- NaClO2 (C2/c): r²SCAN shifted to the HSE06 gap static refractive index n(0) 1.65, high-frequency dielectric constant 2.71, real part of the complex refractive index at 589 nm 1.67, Δn (long-wavelength limit) 0.383, birefringence (λ = 589 nm) 0.404, Abbe number 42
- CoNiAs (P-62m): hybrid DFT (HSE06) near-Fermi-level density of states (DOS, window half-width ≈ 0.4 eV) 0.391 states/eV per atom
- Co₂PtNi₂ (C2/m): DFT-PBEsol magnetic moment per atom 1.0 μ_B/atom
- (0001)-oriented Cs₄Zr₁₅C₁₂O₆ surface (P-3): r²SCAN+rVV10 γ_surf 0.1 J m⁻²
- SrPt₆B₂ (P6/mmm): DFT (r2SCAN) enthalpy of formation -0.6 eV/atom
- Cu₂Al₂Se₃S (C2), S vacancy (V_S): r²SCAN with HSE06 band edges spectral width of the emission at T = 300 K (h⁺ capture, initial q = -1) 0.27 eV
- phosphorus oxybromide (Pnma): r²SCAN+rVV10 enthalpy of formation -0.9 eV/atom; vs observed: formation enthalpy = -458 kJ/mol (298 K)
- LaCoNiAs2 (I-4m2), (100) surface, 6.1 Å film: HISS near-Fermi-level density of states (DOS, window half-width ≈ 0.2 eV) 0.226 states/eV per atom, spin polarisation in the vicinity of the Fermi level 18.62 %, largest atomic spin magnetic moment 1.810 μ_B
- Hf₄InC₂Te (P-6m2): DFT (r2SCAN) reflectivity (450 nm) 41 %, reflectivity (550 nm) 45 %, reflectivity (633 nm) 50 %, reflectivity (650 nm) 51 %
- CoRh4Zn2Ge (P4/mmm): DFT (r2SCAN) ε_2^inter(3 eV) 15, ε_2^inter(5 eV) 6.6
- Y₂MoO₃(SeO₃)₃ (P-1), Tb incorporated on the Y sublattice (Tb_Y), most favourable growth environment for this defect, position 2i, (x, y, z) = (0.27, 0.36, 0.49): r²SCAN with HSE06 band edges (remark: Its formation energy is below zero at every Fermi level, so either the crystal takes up this defect in bulk, or a competing phase that would limit it isn't listed) energy of formation for net charge 0 with the electron chemical potential at the VBM -0.16 eV
- MgZn₃S₄ (Pm): DFT (r2SCAN) electron effective mass along b 0.22 m0, effective mass of electrons at an angle of 19° to the normal of the ab plane 0.22 m0, effective mass m_n* for electrons 19° away from the a axis 0.23 m0